BaCa3Se4 [P4/mmm], at 300 K by r²SCAN+rVV10 => wavenumber below which modes carry 50% of the heat in a polycrystal with 100 nm grains 76 1/cm, wavenumber below which modes carry 90% of the heat in a polycrystal with 100 nm grains 114 1/cm
Cl8K2Pb3 [C2/m, #12] by r²SCAN+SOC => VB spin splitting 0.00 meV, valence-band spin-splitting strength αv 0.00 eV Å, energy separation of the spin-split conduction bands 0.00 meV, spin-splitting coefficient αCB 0.00 eV Å
BaMgF4 (barium magnesium fluoride) [Cmc21, #36], O_F, site 4a at 0 0.48 0.35, in the growth that favours it most by r²SCAN with HSE06 band edges => defect formation energy ΔHD,q (q = +2, EF = EV) -0.96 eV, defect formation energy ΔHD,q (q = 0, EF = EV) 1.73 eV, defect formation energy ΔHD,q (q = -1, EF = EV) 6.05 eV
CaGa3LaOS6 [P21, #4] by DFT (r2SCAN) => C46 0.6 GPa
BiSI (bismuth sulfoiodide) [P21/m, #11] by rVV10 => lowest Γ-point phonon frequency excluding acoustic modes (imaginary reported as negative) 39.50 1/cm
orthorhombic calcium chloride [Pnnm, #58] by revPBE => formation energy -2.4 eV per atom [experiment: formation enthalpy = -795 kJ/mol, or -2.747 eV/atom (298.15 K)]
PtScY [P-62m, #189] by DFT (r2SCAN) => Bader volume averaged over Y sites 16.8 Å^3, Bader volume averaged over Sc sites 12.5 Å^3, Bader volume averaged over Pt sites 38.4 Å^3
Li2O (lithium oxide) [Pnma, #62], n-type conduction by r²SCAN+SOC => thermopower S with 1e+18 carriers/cm³ at 300 K -465 μV/K, thermopower S with 1e+19 carriers/cm³ at 300 K -271 μV/K, thermopower S with 1e+20 carriers/cm³ at 300 K -104 μV/K, thermopower S with 1e+21 carriers/cm³ at 300 K -26 μV/K
ZnS (zinc sulfide), Hf_i migration, zinc-blende, net charge +4 by RPA+ on r²SCAN's orbitals (remark: In r2SCAN a form with the displaced host atom further from the guest, or the host further rearranged, lies up to 0.3 eV below the lowest compact form; this method missed its lab check) => Em (3D) 0.82 eV
CaVxTi1−xO3 (x = 0.5) [Pnma, #62], random solid solution by r²SCAN+U => atomic volume 11 Å³ per atom
O6PdSb2 [P42/mnm, #136] by DFT (r2SCAN) => palladium phonon band centre 182 1/cm, antimony phonon band centre 231 1/cm, oxygen phonon band centre 455 1/cm
Ru2ZnB [Cmcm] by DFT (r2SCAN) => perceptual lightness L* 79, a* coordinate in CIELAB color space -4, CIELAB b* (+ yellow, − blue) 0.00, CIE 1976 a,b chroma 4
V4Mo2MnFe [Pmm2] by DFT (r2SCAN) => crystal density 8.101 g/cc, average nearest-neighbor distance ⟨dNN⟩ 2.497 angstrom, a 2.958 angstrom, cell parameter along the b axis 4.183 angstrom, length of lattice vector c 8.388 angstrom, average distance from Mn to its 14 nearest neighbors 2.701 angstrom
InPS4 [I-4], S on In's site by r²SCAN with HSE06 band edges => triple donor level (2+/3+) above Ev 0.00 eV, triple donor level (2+/3+) below Ec 3.50 eV, double donor level (+/2+) above Ev 0.26 eV, double donor level (+/2+) below Ec 3.24 eV, acceptor level (-/0) above Ev 1.36 eV, acceptor level (-/0) below Ec 2.14 eV
Fe3Li4O12Te [P2, #3] by r²SCAN+U => atomic volume 10 Å³ per atom
BaF9Fe2Na [P21/c, #14] by r²SCAN+U => energy separation to the next valence band of the same spin 0.01 eV